With r2SCAN+SOC, we obtain for rhombohedral Fe4Co8Al3Si (No. 166) a MCA constant of -0.015 MJ/m³, an E_MAE of -0.0014 meV per magnetic atom and a spin part of the magnetisation of 1.36 T.
Calculations on PdNb2Te6 (C2/m) with rVV10 yield a lowest Γ-point phonon frequency excluding acoustic modes (imaginary reported as negative) of 45.81 cm-1.